Simulation summary

1. Ta2 W1 Zr1 (P4/mmm): EAM (force field) G_VRH 69.57 GPa, aggregate Young's modulus Y (VRH) 186.0 GPa, single-crystal elastic constant C11 251.1 GPa, single-crystal elastic constant C12 165.4 GPa, single-crystal elastic constant C13 160.3 GPa, single-crystal elastic constant C33 239.8 GPa